First-principles data

PET-OMat-S (machine-learned potential) gives In₂Al₃As₃Sb₂ (Imm2) a ΔEf of -0.2 eV per atom.

r2SCAN+U+rVV10 gives Cs₃CuBr₅ (I422) a ΔEf of -1.5 eV per atom.

DFT-HSE06 gives Sr₂Si₅N₈ (Pmn2₁) a ΔEf of -1.3 eV per atom.

PET-OMAD-S (machine-learned potential) gives TaAs (P63/mmc) a ΔEf of 0.1 eV per atom.

r2SCAN+rVV10 predicts that C₃₀H₃₂Cl₂Cu₂N₆O₂S₂ (C2/m) has a ΔEf of -0.1 eV per atom.

DFT-r2SCAN gives LaMg₂NbN₄ (Pnma) a ΔEf of -1.3 eV per atom.

DFT-r2SCAN gives CsCdTlP₂ (C2/m) a ΔEf of -0.2 eV per atom.

HSE06+D3 gives Th₂SiTe₂ (R3̄m) a ΔEf of -1.0 eV per atom.